First-principles data

crystal  space group  method  result
BaYCuTe2Se  Cmcm  r2SCAN+rVV10 shifted to the HSE06 gap  static refractive index n(0) 2.77; high-frequency relative permittivity 7.66; RI at 589 nm 3.14; birefringence in the long-wavelength limit 0.053; 589 nm birefringence 0.130; direct absorption onset at α = 1 μm⁻¹ 1.89 eV
La2Au3Zn6  P-62m, #189  r2SCAN meta-GGA  electron occupation of the 5d subshell per lanthanum atom 2.4; mean energy of the filled lanthanum 5d states measured from the Fermi level -2.59 eV; electron occupation of the 4f subshell per lanthanum atom 0.2; mean energy of the filled lanthanum 4f states measured from the Fermi level -1.98 eV; electron occupation of the 5d subshell per gold atom 9.6; mean energy of the filled gold 5d states measured from the Fermi level -5.16 eV
Zr3Rh  Cmcm, #63  r2SCAN meta-GGA  hyperbolic window width 0.00 eV; mean ε2 over 800–2500 nm (interband only, no Drude term) 53
Ti2GaAl4Ge  C2/m  r2SCAN meta-GGA  magnetization M 0.00 μB per atom